[r2SCAN] Al4Ag4Ca (I4/m): abs. cross section per particle volume (small sphere in water, 400–700 nm) = 13 μm²/μm³, abs. cross section per particle volume (small sphere in water, 700–1350 nm) = 3.6 μm²/μm³
[r2SCAN] Al3AgCu4 (Pmma): abs. cross section per particle volume (small sphere in water, 400–700 nm) = 13 μm²/μm³, abs. cross section per particle volume (small sphere in water, 700–1350 nm) = 5.0 μm²/μm³
[r2SCAN] Ra2PdO4 (I4/mmm): abs. cross section per particle volume (small sphere in water, 400–700 nm) = 23 μm²/μm³, abs. cross section per particle volume (small sphere in water, 700–1350 nm) = 18 μm²/μm³
[r2SCAN] Cu3NiZr8 (P4/mmm): abs. cross section per particle volume (small sphere in water, 400–700 nm) = 14 μm²/μm³, abs. cross section per particle volume (small sphere in water, 700–1350 nm) = 4.3 μm²/μm³
[r2SCAN] GaRuTa6 (Pm-3): abs. cross section per particle volume (small sphere in water, 400–700 nm) = 11 μm²/μm³, abs. cross section per particle volume (small sphere in water, 700–1350 nm) = 2.7 μm²/μm³
[r2SCAN] ScYSi2 (Amm2): abs. cross section per particle volume (small sphere in water, 400–700 nm) = 12 μm²/μm³, abs. cross section per particle volume (small sphere in water, 700–1350 nm) = 7.4 μm²/μm³
[r2SCAN] Sn2Ga4In3 (P-1): abs. cross section per particle volume (small sphere in water, 400–700 nm) = 5.9 μm²/μm³, abs. cross section per particle volume (small sphere in water, 700–1350 nm) = 1.6 μm²/μm³
[r2SCAN] Cu2Pd9Zr (P4/mmm): abs. cross section per particle volume (small sphere in water, 400–700 nm) = 16 μm²/μm³, abs. cross section per particle volume (small sphere in water, 700–1350 nm) = 4.3 μm²/μm³
[r2SCAN] InCu2Tm2 (P4/mbm): abs. cross section per particle volume (small sphere in water, 400–700 nm) = 21 μm²/μm³, abs. cross section per particle volume (small sphere in water, 700–1350 nm) = 5.1 μm²/μm³
[r2SCAN] CuPd6Ti2 (Fmmm): abs. cross section per particle volume (small sphere in water, 400–700 nm) = 10 μm²/μm³, abs. cross section per particle volume (small sphere in water, 700–1350 nm) = 3.8 μm²/μm³
[r2SCAN] FeCeLi2H8 (P2/m): abs. cross section per particle volume (small sphere in water, 400–700 nm) = 4.0 μm²/μm³, abs. cross section per particle volume (small sphere in water, 700–1350 nm) = 1.0 μm²/μm³
[r2SCAN] B2 CdSc (Pm-3m): abs. cross section per particle volume (small sphere in water, 400–700 nm) = 21 μm²/μm³, abs. cross section per particle volume (small sphere in water, 700–1350 nm) = 6.3 μm²/μm³